formula & space group & theory & remark & result \\
\hline
V$_4$SiSe$_8$ & No. 216 & r2SCAN & - & single-crystal elastic constant C11 99.5 GPa; single-crystal elastic constant C12 35.2 GPa; single-crystal elastic constant C44 44.6 GPa \\
PdGa$_2$I$_8$ & No. 12 & r2SCAN+rVV10 & - & single-crystal elastic constant C11 28.0 GPa; single-crystal elastic constant C12 4.5 GPa; single-crystal elastic constant C13 11.2 GPa; single-crystal elastic constant C22 13.0 GPa; single-crystal elastic constant C23 4.9 GPa; single-crystal elastic constant C33 21.2 GPa \\
NbNi$_2$Pd & No. 59 & r2SCAN & - & single-crystal elastic constant C11 365 GPa; single-crystal elastic constant C12 148 GPa; single-crystal elastic constant C13 150 GPa; single-crystal elastic constant C22 367 GPa; single-crystal elastic constant C23 163 GPa; single-crystal elastic constant C33 355 GPa \\
Pd$_4$Bi$_3$ & No. 139 & r2SCAN & - & single-crystal elastic constant C11 127 GPa; single-crystal elastic constant C12 104 GPa; single-crystal elastic constant C13 91.0 GPa; single-crystal elastic constant C33 153 GPa; single-crystal elastic constant C44 18.9 GPa; single-crystal elastic constant C66 33.4 GPa \\
CaPtZn & P-62m & r2SCAN & - & single-crystal elastic constant C11 118 GPa; single-crystal elastic constant C12 57.0 GPa; single-crystal elastic constant C13 71.6 GPa; single-crystal elastic constant C33 126 GPa; single-crystal elastic constant C44 45.8 GPa \\
Ba$_5$Sr$_4$Ca$_3$ & No. 2 & r2SCAN & - & single-crystal elastic constant C45 -2.7 GPa; single-crystal elastic constant C46 0.5 GPa; single-crystal elastic constant C56 -0.4 GPa \\
NaInI$_4$ & No. 14 & r2SCAN+rVV10 & - & single-crystal elastic constant C11 21.1 GPa; single-crystal elastic constant C12 5.8 GPa; single-crystal elastic constant C13 6.7 GPa; single-crystal elastic constant C22 14.8 GPa; single-crystal elastic constant C23 6.0 GPa; single-crystal elastic constant C33 18.4 GPa \\
FePS & Pmn21 & r2SCAN & - & single-crystal elastic constant C44 160 GPa; single-crystal elastic constant C55 107 GPa; single-crystal elastic constant C66 163 GPa \\
ordered Mg$_{0.5}$Hg$_{0.5}$Se & No. 156 & r2SCAN+rVV10 and r2SCAN & - & single-crystal elastic constant C11 71.7 GPa; single-crystal elastic constant C12 45.4 GPa; single-crystal elastic constant C13 37.1 GPa; single-crystal elastic constant C33 80.7 GPa; single-crystal elastic constant C44 11.7 GPa; single-crystal elastic constant C14 0.2 GPa \\
ScFe2Ga2C & P4/mmm & r2SCAN & - & single-crystal elastic constant C11 287 GPa; single-crystal elastic constant C12 64.1 GPa; single-crystal elastic constant C13 76.2 GPa; single-crystal elastic constant C33 181 GPa; single-crystal elastic constant C44 62.1 GPa; single-crystal elastic constant C66 69.4 GPa \\
Ca$_5$GeSe$_6$ & No. 12 & r2SCAN+rVV10 & - & single-crystal elastic constant C44 46.3 GPa; single-crystal elastic constant C55 46.2 GPa; single-crystal elastic constant C66 36.9 GPa; single-crystal elastic constant C15 -13.2 GPa; single-crystal elastic constant C25 13.0 GPa; single-crystal elastic constant C35 0.0 GPa \\
C14H7N4O12Rb & P-1 & r2SCAN+rVV10 & - & single-crystal elastic constant C11 21.4 GPa; single-crystal elastic constant C12 9.3 GPa; single-crystal elastic constant C13 11.0 GPa; single-crystal elastic constant C22 23.7 GPa; single-crystal elastic constant C23 10.3 GPa; single-crystal elastic constant C33 22.2 GPa \\
C$_6$H$_5$IN$_2$O$_2$ & No. 2 & r2SCAN+rVV10 & - & single-crystal elastic constant C24 0.6 GPa; single-crystal elastic constant C25 1.6 GPa; single-crystal elastic constant C26 2.4 GPa; single-crystal elastic constant C34 4.6 GPa; single-crystal elastic constant C35 -11.5 GPa; single-crystal elastic constant C36 -7.1 GPa \\
Ba3As2S8 & R-3m & r2SCAN+rVV10 & - & single-crystal elastic constant C11 78.0 GPa; single-crystal elastic constant C12 33.0 GPa; single-crystal elastic constant C13 20.4 GPa; single-crystal elastic constant C33 85.1 GPa; single-crystal elastic constant C44 14.2 GPa; single-crystal elastic constant C14 -0.8 GPa \\
CaAu$_6$Al & No. 123 & r2SCAN & elastically unstable & single-crystal elastic constant C11 94.5 GPa; single-crystal elastic constant C12 110 GPa; single-crystal elastic constant C13 94.0 GPa; single-crystal elastic constant C33 148 GPa; single-crystal elastic constant C44 31.1 GPa; single-crystal elastic constant C66 17.1 GPa \\
C22H24N2O6 & P-1 & r2SCAN+rVV10 & - & single-crystal elastic constant C45 -2.1 GPa; single-crystal elastic constant C46 1.8 GPa; single-crystal elastic constant C56 1.3 GPa \\